MoAu<sub>5</sub> (No. 65) / r²SCAN (remark: not the ground state) / DOS within ~0.2 eV of E<sub>F</sub>: 0.489 states/eV per atom / spin polarization around the Fermi energy: 8.64 % / largest local magnetic moment (spin contribution): 2.523 Bohr magnetons
Ti<sub>3</sub>O<sub>3</sub>N<sub>2</sub> (No. 63), neutral nitrogen vacancy (V<sub>N</sub>), under nitrogen-rich conditions / r²SCAN / defect formation energy (no ionic relaxation): 3.24 eV
RbAgAu<sub>4</sub> (No. 65) / r²SCAN / line resistivity at 8 nm linewidth and 300 K (square cross-section, r2SCAN): 20.3 μΩ·cm
BaCaMgP2 (Cmc21), electrons / HSE06 with spin–orbit coupling / peak relaxation-time-normalized power factor at 300 K with S at least 100 μV K⁻¹ in absolute value: 3.6 ×10¹⁰ W/(m K² s) / peak relaxation-time-normalized power factor at 600 K with S at least 100 μV K⁻¹ in absolute value: 11 ×10¹⁰ W/(m K² s) / peak relaxation-time-normalized power factor at 900 K with S at least 100 μV K⁻¹ in absolute value: 28 ×10¹⁰ W/(m K² s)
HfMnP (No. 62) / r²SCAN / density of electronic states at ε<sub>F</sub>: 0.21 per eV per atom
MgBeTe<sub>2</sub> (No. 115), holes / r2SCAN with spin–orbit coupling / Seebeck coefficient at 300 K and a carrier concentration of 1e+18 cm⁻³: 406 μV/K / Seebeck coefficient at 300 K and a carrier concentration of 1e+19 cm⁻³: 223 μV/K / Seebeck coefficient at 300 K and a carrier concentration of 1e+20 cm⁻³: 110 μV/K / Seebeck coefficient at 300 K and a carrier concentration of 1e+21 cm⁻³: 45 μV/K
La<sub>5</sub>Pt<sub>4</sub>Au (No. 71) / r²SCAN / Re ε<sub>r</sub> at 633 nm wavelength: -23 / imaginary part of the relative permittivity at 633 nm: 20
CdSiAsP (Cc), O on P's site / r2SCAN with HSE06 band edges / zero-phonon line for hole capture in charge state -1: 0.97 eV / relaxation energy for hole capture in charge state -1: 0.57 eV / average phonon energy for hole capture in charge state -1: 18 meV / classical activation barrier to radiationless hole capture at a centre of charge -1: 0.07 eV
ordered In<sub>0.75</sub>Ga<sub>0.25</sub> (No. 63) / r²SCAN / 450 nm reflectance: 91 % / 550 nm reflectance: 90 % / 633 nm reflectance: 90 % / 650 nm reflectance: 90 %
huntite-type YGa<sub>3</sub>(BO<sub>3</sub>)<sub>4</sub>, at 300 kelvin / r²SCAN / κ<sub>ph</sub>: 5.1 W m-1 K-1 / k<sub>L</sub> (no isotope scattering): 5.2 W m-1 K-1 / lattice thermal conductivity κ<sub>L</sub> for 100 nm grains: 4.1 W m-1 K-1 / lattice thermal diffusivity α<sub>L</sub>: 1.9 mm²/s / volumetric heat capacity at constant volume: 2.69 MJ/(m³ K) / heat-capacity-weighted anharmonic phonon linewidth as a percentage of frequency: 1.9
Sc<sub>5</sub>Bi (010) surface (No. 65), 13.9 Å thick layer / HSE / DOS within ~0.2 eV of E<sub>F</sub>: 1.438 states/eV per atom
Hf10NbAlSb4 (I422) / r²SCAN / density of electronic states at ε<sub>F</sub>: 0.76 per eV per atom
C<sub>10</sub>H<sub>8</sub>ClN (No. 29) / r2SCAN+rVV10 / Bader volume averaged over C sites: 10.2 Å3 / Bader volume averaged over H sites: 6.4 Å3 / Bader volume averaged over N sites: 15.6 Å3 / Bader volume averaged over Cl sites: 29.6 Å3
Ni<sub>7</sub>GaAs<sub>2</sub> (No. 139) / r²SCAN / DOS within ~0.2 eV of E<sub>F</sub>: 0.438 states/eV per atom
YAu<sub>6</sub>Si<sub>2</sub> (No. 123) / r²SCAN / magnetization M: 0.00 μ_B/atom
C<sub>7</sub>H<sub>10</sub>F<sub>6</sub>O<sub>3</sub> (No. 4) / r2SCAN+rVV10 / elastic modulus c<sub>46</sub>: 1.2 GPa
AgCu<sub>2</sub>PSe<sub>4</sub> (213) surface (No. 121) / r²SCAN (remark: may be polar) / surface energy per unit area: 0.37 J m-2
Sc<sub>2</sub>MnNi (No. 123) / BEEF-vdW / magnetization M: 0.53 μ_B/atom
ordered Zr<sub>0.5</sub>Ti<sub>0.5</sub>Te<sub>2</sub> (No. 10), +1.2% (100) biaxial strain / HSE06+D3(BJ) / volume per atom: 26.5 Å³ per atom
Sc3Mg3PdGe2 (P-62m) / r²SCAN / per-atom electron population of the occupied Ge(4p) states: 3.8 / occupied Ge 4p band center relative to the Fermi level: -2.53 eV
B<sub>2</sub>NSb, sheet / r²SCAN (remark: without LO-TO splitting) / highest optical phonon frequency at Γ: 1129 1/cm
LaZn(111)/ThSiO<sub>4</sub>(110) contact / r2SCAN+rVV10 with HSE06 band edges (remark: this method failed a lab check: a barrier's change between two metals on one substrate) / n-SBH: 1.71 eV / p-SBH: 5.09 eV
MgV<sub>2</sub>O<sub>6</sub> (No. 12), at 300 kelvin / r²SCAN / κ<sub>ph</sub>: 3.5 W m-1 K-1 / k<sub>L</sub> (no isotope scattering): 3.5 W m-1 K-1 / lattice thermal conductivity κ<sub>L</sub> for 100 nm grains: 3.2 W m-1 K-1 / lattice thermal diffusivity α<sub>L</sub>: 1.5 mm²/s / volumetric heat capacity at constant volume: 2.30 MJ/(m³ K) / heat-capacity-weighted anharmonic phonon linewidth as a percentage of frequency: 4.2
CaMg<sub>2</sub>Ge<sub>2</sub> (No. 129) / r²SCAN / spectral position of the reflectivity minimum: 720 nm / reflectance at the dip: 33 %
La<sub>2</sub>RhPt<sub>4</sub>Sn<sub>3</sub> (No. 115), 119Sn Mössbauer spectrum / r²SCAN / mean IS (vs. CaSnO<sub>3</sub> or SnO<sub>2</sub>): 1.62 mm/s
Ta2NbMoC3 (R3m) / SG4 / E<sub>f</sub>: -0.46 eV/atom
RbNbOBr<sub>4</sub> (No. 5) / r2SCAN+rVV10 / rms displacement of Rb along the a axis at 298 K: 0.231 Å / b-axis RMS displacement of Rb at 298 K: 0.136 Å / root-mean-square displacement of rubidium along the c axis at 298 K: 0.143 Å / rms displacement of Nb along the a axis at 298 K: 0.128 Å / b-axis RMS displacement of Nb at 298 K: 0.085 Å / root-mean-square displacement of niobium along the c axis at 298 K: 0.114 Å
ordered Cd<sub>0.5</sub>Zn<sub>0.5</sub>GeP<sub>2</sub> (No. 82) / r²SCAN / formation energy relative to the convex hull: 12 meV atom⁻¹ / energy of cohesion: 3.20 eV/atom / ρ: 4.38 g/cm3
RaSr<sub>2</sub>Y<sub>6</sub>O<sub>12</sub> (No. 174) / r²SCAN / Bader volume averaged over Ra sites: 26.2 Å3 / Bader volume averaged over Sr sites: 16.3 Å3 / Bader volume averaged over Y sites: 12.5 Å3 / Bader volume averaged over O sites: 15.4 Å3
AlTi4N5 (R-3m) / DFT-LDA / shear modulus G: 209 GPa / Young's modulus: 512 GPa
Co2FeSi (Fm-3m) / HSE / minimum optical phonon frequency ω<sub>min</sub> at the Γ point (imaginary modes negative): 254.0 1/cm
ScSi<sub>1−x</sub>Ga<sub>x</sub> (x = 0.767) (No. 63), random alloy / r²SCAN / volume per atom: 19.5 Å³ per atom